Simulation summary

## Y2MgIr3Ga4 [P-4m2]
r2SCAN meta-GGA results
width of hyperbolic range: 0.00 eV
mean interband ε2 from 800 to 2500 nm: 43